Simulation summary

In the lab, AgInSe2 (I-42d) shows a formation enthalpy of -0.6265 eV/atom. Calculations on AgInSe2 [R-3m] with PBEsol yield a ΔE_f of -0.3 eV/atom.

Calculations on Y5Ru2Sb [I4/mcm] with r2SCAN yield a 4d orbital population per Y atom (occupied states) of 2.0, an E_F-referenced center of mass of the occupied Y 4d partial DOS of -1.91 eV, a 4d orbital population per Ru atom (occupied states) of 7.5, an E_F-referenced center of mass of the occupied Ru 4d partial DOS of -1.85 eV, a 5s orbital population per Sb atom (occupied states) of 1.5 and an E_F-referenced center of mass of the occupied Sb 5s partial DOS of -9.84 eV.